Computed values

compound & symmetry & theory & remark & net magnetic moment per f.u. [Bohr magnetons] \\
\hline
Cu3F12K2Pd & C2 & r2SCAN & - & 0.00 \\
B4GdRu4 & P4_2/n & PBE+U & another spin order may be lower & 6.97 \\
KMnO4V & P321 & PBEsol & - & 0.00 \\
Ni2Co3 & R-3m & rev-vdW-DF2 & - & 6.08 \\
B4Ba7S13 & C2/c & HSE06 & - & 0.00 \\
IrTa6W5 & Immm & r²SCAN+rVV10 & - & 0.00 \\
Co3Ge4RuY2 & P-4m2 & r2SCAN & another spin order may be lower & 0.99 \\
CrPdFe2Ni2 & Imm2 & PBEsol & not the ground state; doubtful: two programs disagree under PBEsol & 3.07 \\
Ca3AgSn3 & C2/m & r2SCAN & - & 0.00 \\
Cr2F6Na & P-31c & PBE & - & 7.00 \\
IrSc2 & I4/mcm & r2SCAN & - & 0.00 \\
cubic CaO3Ti & - & r²SCANh & - & 0.00 \\